compound & space group & system & theory & remark & result \\
\hline
PtRuO$_{4}$ (platinum ruthenium oxide) & #14 & - & r²SCAN & - & pressure derivative of the band gap 14.6 meV/GPa; theoretical dE_g/d ln V -3.74 eV; theoretical derivative of the smallest direct gap with respect to ln V -3.61 eV; d ln M/d ln V 0.99; modulus of hydrostatic compression 255 GPa \\
Ca6Au3Ge5 & Cm & - & r²SCAN & - & V/N 23.4 Å³/atom \\
intermetallic Er$_{2}$OsPt & #225 & - & r²SCAN & - & shear modulus 51 GPa; Young's modulus 137 GPa \\
ordered In$_{2.5}$Ga$_{0.5}$S$_{4}$ & #82 & - & r²SCAN & - & shortest Ga–S distance 2.32 angstrom; shortest In–S distance 2.48 angstrom \\
wurtzite-stannite Cu2ZnGeS4 & Pmn21 & at 600 K & r²SCAN & - & cubic anharmonic force as a percentage of the harmonic force at classical thermal displacements 30; percentage share of four-phonon interactions in the scattering of heat-conducting phonons 23; percentage contribution of tunneling to thermal conductivity 6 \\
K$_{2}$BaZn$_{3}$F$_{12}$ (potassium barium zinc fluoride) & #166 & - & r²SCAN & - & magnetic moment 0.11 μB per atom \\
MgZn$_{2}$Se$_{3}$ (magnesium zinc selenide) & #9 & n-type carriers & HSE06 with spin–orbit coupling & - & Seebeck coefficient α for a doping density of 1e+18/cm³ at 900 K -406 uV/K; Seebeck coefficient α for a doping density of 1e+19/cm³ at 900 K -216 uV/K; Seebeck coefficient α for a doping density of 1e+20/cm³ at 900 K -74 uV/K \\
ZnMnSnSe$_{4}$ (zinc manganese tin selenide) & #74 & - & r²SCAN & - & maximum spin moment within an atomic sphere 4.30 μB; energy of the lowest competing magnetic order relative to the lowest altermagnetic order -29 meV per magnetic atom \\
RhBaAsO$_{6}$ & #149 & - & HSE & without LO-TO splitting & highest phonon wavenumber at q = 0 (without LO–TO splitting) 723 cm^-1 \\
ZnGa5Al6Nb3O24 & Cm & - & r²SCAN & - & crystal density 4.84 g/cm^3; energy above the lowest-energy combination of other phases 44 meV/atom; E$_{coh}$ 5.89 eV atom⁻¹ \\
gadolinium pyrosilicate & #92 & - & r²SCAN & - & ω$_{max}$ 1058 cm^-1; highest zone-center longitudinal optical phonon frequency 1058 cm^-1; mean vibrational frequency 437 cm^-1; Debye temperature from the first moment of the phonon density of states 839 K; max. phononic bandgap width 104 cm^-1; vibrational energy at 0 K 81.3 meV/atom \\
CuGeAsS & #160 & - & HSE06 with spin–orbit coupling & - & Seebeck coefficient S of the undoped material at 300 K -411 uV/K; Seebeck coefficient S of the undoped material at 600 K -229 uV/K; Seebeck coefficient S of the undoped material at 900 K -180 uV/K \\
Sc$_{3}$Au$_{3}$Sb$_{4}$ (scandium gold antimonide) & #220 & temperature: 600, bands: hse06, carriers: holes, doping: 19 & perturbation theory (r2SCAN) & - & ε$_{∞}$ used in AMSET 27.8 \\
Ba$_{2}$IrPt$_{3}$Ge$_{4}$ (barium iridium platinum germanide) & #115 & - & r²SCAN & - & shortest Pt–Ge distance 2.54 angstrom; shortest Ir–Ge distance 2.55 angstrom; shortest Ba–Pt distance 3.40 angstrom \\
intermetallic V$_{2}$MoPt & #123 & - & r²SCAN & - & CIE L* 83; color coordinate a* 2; CIELAB b* 5; C*$_{ab}$ 5 \\
Nb$_{5}$V$_{3}$S$_{20}$ (niobium vanadium sulfide) & #8 & - & r2SCAN+rVV10 & - & d ln M/d ln V 0.90; modulus of hydrostatic compression 34.1 GPa \\
CaMnOS & Cmc21 & - & r²SCAN & - & size of the Mn NMR quadrupolar coupling C$_{Q}$ 55.7 MHz; frequency of the uppermost Mn NQR line 16.0 MHz; principal EFG component V$_{zz}$ at the O site 2.39 ×10²¹ V/m²; quadrupole asymmetry parameter for oxygen 0.69; size of the O NMR quadrupolar coupling C$_{Q}$ 1.48 MHz; frequency of the uppermost O NQR line 0.411 MHz \\
Ag$_{2}$FeCrO$_{4}$ (silver iron chromium oxide) & #164 & - & r2SCAN+U & - & principal EFG component V$_{zz}$ at the Ag site -17.7 ×10²¹ V/m²; quadrupole asymmetry parameter for silver 0.00; principal EFG component V$_{zz}$ at the Fe site 3.19 ×10²¹ V/m²; quadrupole asymmetry parameter for iron 0.01; principal EFG component V$_{zz}$ at the Cr site 2.27 ×10²¹ V/m²; quadrupole asymmetry parameter for chromium 0.02 \\
TaMoGaC (tantalum molybdenum gallium carbide) & #187 & - & r²SCAN & - & absorptive part of the interband relative permittivity at 0.5 eV 37; absorptive part of the interband relative permittivity at 0.75 eV 31; absorptive part of the interband relative permittivity at 1 eV 48; absorptive part of the interband relative permittivity at 1.25 eV 42; absorptive part of the interband relative permittivity at 1.5 eV 26; absorptive part of the interband relative permittivity at 2 eV 15 \\
cubic Ti$_{3}$Zn$_{2}$O$_{8}$ & - & Al$_\text{Zn}$ center & r2SCAN with HSE06 band edges & further charges may be stable & emission bandwidth at 300 K for hole capture by a center of charge 0 0.61 eV \\
As$_{2}$TeSe$_{2}$ & #166 & - & HSE06+D3 & - & magnetic moment 0.00 μB per atom \\
1L-MoSSe (S side down) in contact with TiSe$_{2}$ & - & - & r2SCAN+rVV10 & - & energy per unit area to separate the interface into unrelaxed slabs 0.279 J m⁻²; sheet-to-surface distance 3.36 angstrom; WF of the contact 5.52 eV; vacuum level change (sheet-covered minus bare surface) -0.802 eV \\
intermetallic RhCoNiAl$_{3}$ & #99 & Cu$_\text{Rh}$ center, 1 out of 4 & GGA-PBEsol & - & N(E) within ~0.4 eV of E$_{F}$ 0.464 states/eV per atom; electron spin polarization in an energy window around E$_{F}$ 3.08 %; highest spin moment of any atom 0.323 μB \\
SrTeSe$_{2}$ & #1 & - & r2SCAN+rVV10 & - & hole eff. mass (3° from [011]) 0.28 mₑ; hole eff. mass (5° from [01$\bar{1}$]) 0.69 mₑ; hole effective mass at 6 degrees from the direction perpendicular to the bc plane 1.4 mₑ \\